With r2SCAN, we obtain for the (1 0 0) facet of rubidium magnesium tin oxide (Rb2MgSnO4) (space group I-4, No. 82) (remark: on (100), next to O and Rb) an Ea(H2(g) dissociative adsorption, r2SCAN) of 0.12 eV, an activation barrier Ea for H2(ads) dissociation calculated with the r2SCAN functional of 0.23 eV, a r²SCAN transition state energy for dissociative chemisorption of H2 of 0.12 eV and a r2SCAN dissociative adsorption energy of H2 (adjacent fragments) of 0.11 eV.